{"formula": "TiCuZnCd", "sg": "Pmmm", "xc": "HSE06", "mean atomic volume [A^3/atom]": 16.0}
{"formula": "barium iodate", "sg": "#15", "xc": "r2SCAN", "effective mass of electrons at an angle of 5° to the crystallographic c axis [mₑ]": 0.50, "electron effective mass at 5° from the normal to the bc plane [mₑ]": 1.4, "electron m* (∥ b) [mₑ]": 5.4}